Computed values

| compound | symmetry | system | functional | result |
|---|---|---|---|---|
| TiTaO4 | P21/c, no. 14 | - | r2SCAN+U shifted to the HSE06 gap | real part of the refractive index for E ∥ b at 589 nm 2.33; refractive index at 589 nm in a direction 29° from the a axis 2.33; refractive index (589 nm, 52° from c) 2.55 |
| C4H8AgBF4S2 | P-1, no. 2 | - | HSE06 | computed bandgap 4.05 eV |
| CaY2MgAu4 | R-3m, no. 166 | - | r²SCAN | computed E_gap with SO coupling 0.00 eV |
| MgHgSe2 | Pmn21, no. 31 | v_Mg[0], Mg-rich conditions | r2SCAN+rVV10 | E_form 4.82 eV |
| Na2PdSnF8 | P-1, no. 2 | - | r2SCAN shifted to the HSE06 gap | n(0) 1.47; electronic contribution to the dielectric constant 2.18; real part of the complex refractive index at 589 nm 1.49; optical birefringence (λ → ∞) 0.099; birefringence at 589 nm 0.108; V-number 49 |
| NaClF | I4/mmm | - | PBEsol+SOC | computed bandgap 1.81 eV |
| Cu5ZnO8 | F-43m, no. 216 | - | r²SCAN | mean Bader charge on copper atoms 1.39 e; mean Bader charge on zinc atoms 1.36 e; mean Bader charge on oxygen atoms -1.04 e |
| In2Al | Fddd, no. 70 | Al_i[0], 36-atom supercell | PBEsol | electronic density of states near the Fermi level (within about 0.4 eV) 0.431 states/eV per atom |
| AgZnIrF6 | P-31c | - | r²SCAN | √⟨u²⟩ per Cartesian component for Ag at 298 K 0.127 Å; √⟨u²⟩ per Cartesian component for Zn at 298 K 0.125 Å; √⟨u²⟩ per Cartesian component for Ir at 298 K 0.110 Å; √⟨u²⟩ per Cartesian component for F at 298 K 0.147 Å |
| Y2ScIn2 | Immm, no. 71 | - | r²SCAN | number of electrons in occupied 4d states per Y atom 1.9; centroid of the occupied Y 4d PDOS (EF = 0) -1.28 eV; number of electrons in occupied 3d states per Sc atom 1.7; centroid of the occupied Sc 3d PDOS (EF = 0) -1.02 eV; number of electrons in occupied 5s states per In atom 1.2; centroid of the occupied In 5s PDOS (EF = 0) -5.62 eV |
| Na3LiSn2O6 | C2/m | - | r²SCAN | E_above_hull 20 meV atom⁻¹; cohesive energy 4.31 eV/atom; ρ_calc 4.90 g/cm³; ΔEf with SOC -1.943 eV/atom |
| LiLaOSe | P4/nmm | - | r²SCAN | effective mass of electrons in the (001) plane 0.43 mₑ; c-axis electron effective mass 2.1 mₑ |